formula	space group	method	result
6H-perovskite Ba3ZnSb2O9	-	PBE0	volume of the conventional unit cell (Z = 2) 431.1 Å³
K2C8(BH4)	R3m, rhombohedral	DFT-PBEsol	volume of the conventional unit cell (hexagonal axes) 555.8 Å³; number of formula units Z 3
MgCdHgTe3	P3m1, trigonal	DFT-r2SCAN	volume of the conventional unit cell 208.5 Å³; number of atoms in the cell 6
YVN2	P63/mmc	DFT-r2SCAN	volume of the conventional unit cell 89.05 Å³; number of atoms in the cell 8
YScGe2	Amm2	TPSS	volume of the conventional unit cell (Z = 2) 167.6 Å³
Sc4In3N7	R3m	PET-OMat-S+D3(BJ) (machine-learned potential)	volume of the conventional unit cell (hexagonal axes, Z = 3) 497.9 Å³; volume per atom 11.85 Å³
GeTiO4	Cmmm, orthorhombic	DFT-PBEsol	volume of the conventional unit cell (Z = 2) 119.1 Å³; volume per atom 9.924 Å³
RbGe3As3	Cmc21, orthorhombic	DFT-r2SCAN	volume of the conventional unit cell (Z = 4) 780.1 Å³; volume per atom 27.86 Å³
CaZn2Sb2	P-3m1, trigonal	DFT-PBEsol	volume of the conventional unit cell (Z = 1) 123.7 Å³
ordered In0.5Ga0.5P0.5Sb0.5	P4mm, tetragonal	PET-OMAD-S (machine-learned potential)	volume of the conventional unit cell 94.64 Å³; number of atoms in the cell 4
C17H10Br2O4S	P-1, triclinic	r2SCAN+rVV10	volume of the conventional unit cell 783.4 Å³; number of atoms in the cell 68
LiWF5	P4/n, tetragonal	r2SCAN+U	volume of the conventional unit cell (Z = 2) 190.8 Å³